Simulation summary

At the HSE06 + spin-orbit coupling level, p-type transport in x-Ca2SiO4 (remark: The holes are so heavy that they may hop rather than move in bands, which the calculation assumes) shows a S (900 K, doping 1e+18 cm⁻³) of 846 μV K⁻¹, a S (900 K, doping 1e+19 cm⁻³) of 648 μV K⁻¹, a S (900 K, doping 1e+20 cm⁻³) of 450 μV K⁻¹ and a S (900 K, doping 1e+21 cm⁻³) of 251 μV K⁻¹.

According to r2SCAN0, Sn4SiS4Se6 [P3m1] has a theoretical bandgap of 1.86 eV.